orthorhombic Th₃Hg₂C in Pmmn by GGA-PBEsol => unit cell volume (Z = 2) 289.7 Å³
tetragonal Ag₈Al in I4/mmm by GGA-PBEsol => unit cell volume 296.0 Å³, number of atoms in the cell 18, volume per atom 16.44 Å³
monoclinic K₂AlInO₄ in P2/m by SevenNet-0 (machine-learned potential) => conventional cell volume (8 atoms) 106.6 Å³
tetragonal Sc₃In₂Al in P4/mmm by rMS-RPBEl => unit cell volume (6 atoms) 130.5 Å³
orthorhombic Al₃PAs₂ in Imm2 by PBEsol+D3(BJ) => unit-cell volume (12 atoms) 261.8 Å³
hexagonal RuSn₈ in P6̄2m by HSE => unit cell volume (Z = 1) 227.4 Å³, volume per atom 25.26 Å³
monoclinic Hf₄ZrTiN₄ in P2/m by r2SCAN+D3(BJ)-ATM => unit-cell volume 134.6 Å³, number of atoms in the cell 10, volume per atom 13.46 Å³
ilmenite AgBiO₃ by r²SCAN => unit cell volume (hexagonal axes) 441.6 Å³, number of formula units Z 6
rock-salt ZnS by PET-OMAD-S (machine-learned potential) => cell volume V 126.4 Å³, number of formula units Z 4
Cd8Zn7BeTe12Se4 in P1 by HSEsol => volume of the unit cell 920.6 Å³, number of atoms in the cell 32
L21 Ni₂FeSn by r²SCAN => unit-cell volume 211.5 Å³, number of formula units Z 4
tetragonal RuFe₂Pt in P4/mmm by GGA-PBEsol (remark: not the ground state) => unit-cell volume (4 atoms) 51.65 Å³
trigonal AlPGeS in P3m1 by DFT-LDA => unit cell volume (4 atoms) 84.20 Å³, volume per atom 21.05 Å³
monoclinic Ca₂SnF₈ in C2/m by MS-B86bl => unit cell volume 327.2 Å³, number of formula units Z 2
tetragonal LaThTaN₄ in I4mm by r²SCAN => unit cell volume (14 atoms) 205.5 Å³
orthorhombic Cs₂RbCd₁₂As₉ in Cmmm by PET-MAD-S 1.6 (machine-learned potential) => unit cell volume (48 atoms) 1331 Å³